Computed values

monoclinic V3La2Si4 (P21/c) was studied in r²SCAN, where its La-5d N(E_F) per eV per La atom equals 0.32, its La-4f N(E_F) per eV per La atom equals 0.065, its V-3d N(E_F) per eV per V atom equals 0.74 and its Si-3p N(E_F) per eV per Si atom equals 0.12.

tetragonal Zn2OS (I-42d) was studied in r²SCAN (remark: signs depend on the cell's orientation), where its electronic term of the EO tensor element r41 equals -0.44 pm/V and its electronic term of the EO tensor element r63 equals -0.45 pm/V.

Within HSE06 + spin-orbit coupling, tetragonal TiCu4Te4 (I-42m) is found to have an intrinsic Seebeck coefficient at 900 K of 87 μV K⁻¹.

Within r2SCAN shifted to the HSE06 gap, orthorhombic AgYS2 (Pnma) is found to have a long-wavelength limit of the optical refractive index n_∞ of 2.46, an electronic part of the relative permittivity (ε_el) of 6.04, an index of refraction n for 589 nm light of 2.61, an optical birefringence (λ → ∞) of 0.073, a 589 nm birefringence of 0.095 and a reciprocal dispersive power of 13.